Simulation summary

crystal & symmetry & functional & VRH Poisson's ratio & speed of sound (longitudinal, polycrystalline) [km s⁻¹] & shear sound speed (polycrystalline) [km s⁻¹] & θ_D from the mean sound velocity [K] \\
\hline
platinum iron silicide Pt₂Fe₃Si₂ & C2/m & PBEsol & 0.352 & 5.042 & 2.410 & 348.2 \\